Calculated properties

Within DFT-r2SCAN, RhBaAsF (space group P4/nmm) is found to have an absorption of a small sphere in water (400 to 700 nm) of 14 μm²/μm³ and an absorption of a small sphere in water (700 to 1350 nm) of 11 μm²/μm³. Ga2NiNd (space group Cmmm) was studied in DFT-r2SCAN, where its absorption of a small sphere in water (400 to 700 nm) equals 21 μm²/μm³ and its absorption of a small sphere in water (700 to 1350 nm) equals 6.9 μm²/μm³. Zn3Ca4 (space group R-3m) was studied in DFT-r2SCAN, where its absorption of a small sphere in water (400 to 700 nm) equals 43 μm²/μm³ and its absorption of a small sphere in water (700 to 1350 nm) equals 4.6 μm²/μm³. Sc5Rh2 (space group C2/c) was studied in DFT-r2SCAN, where its absorption of a small sphere in water (400 to 700 nm) equals 16 μm²/μm³ and its absorption of a small sphere in water (700 to 1350 nm) equals 6.0 μm²/μm³. Within DFT-r2SCAN, Y3RuPt2 (space group Cmmm) is found to have an absorption of a small sphere in water (400 to 700 nm) of 24 μm²/μm³ and an absorption of a small sphere in water (700 to 1350 nm) of 5.3 μm²/μm³. Within DFT-r2SCAN, ordered Sr1.5Ca1.5Zn2 (space group Amm2) is found to have an absorption of a small sphere in water (400 to 700 nm) of 66 μm²/μm³ and an absorption of a small sphere in water (700 to 1350 nm) of 4.6 μm²/μm³. Within DFT-r2SCAN, Ti2Pu2O5Se2 (space group I4/mmm) is found to have an absorption of a small sphere in water (400 to 700 nm) of 6.1 μm²/μm³ and an absorption of a small sphere in water (700 to 1350 nm) of 7.4 μm²/μm³. Within DFT-r2SCAN, CoNi2Sb (space group P4/mmm) is found to have an absorption of a small sphere in water (400 to 700 nm) of 17 μm²/μm³ and an absorption of a small sphere in water (700 to 1350 nm) of 4.7 μm²/μm³.